DFT results

At the r²SCAN level, BaS₂ (#15) shows a cell volume of 357.6 Å³ and a number of atoms in the cell of 12.
According to r²SCAN, Cu₄Lu₃YC₄ (#121) has a cell volume of 360.6 Å³, a number of atoms in the cell of 24 and a volume per atom of 15.02 Å³.
According to HISS, SrCuLuSe₃ (#63) has a cell volume of 573.5 Å³, a number of atoms in the cell of 24 and a volume per atom of 23.90 Å³.
According to vdW-DF, Mg₂SiSe₄ (#121) has a cell volume (14 atoms) of 401.5 Å³.
According to SevenNet-0+D3(BJ) (machine-learned potential), Al₂TeSeS₃ (#8) has a cell volume of 331.9 Å³ and a number of atoms in the cell of 14.
According to GGA-PBE, Os₃ReNb₄ (#229) has a cell volume (Z = 2) of 259.7 Å³ and a volume per atom of 16.23 Å³.
According to OFR2, MgYAu2 (P4/mmm) has a cell volume of 79.56 Å³ and a number of atoms in the cell of 4.
At the MACE-MPA-0 (machine-learned potential) level, NiGe₃S₂Te₂ (#166) shows a cell volume (hexagonal axes, 24 atoms) of 514.9 Å³.